When a bromine interstitial defect in Zr5N6 (C2/m) is calculated with r2SCAN meta-GGA (remark: with the framework broken), the binding energy of a single interstitial Br atom is -3.67 eV.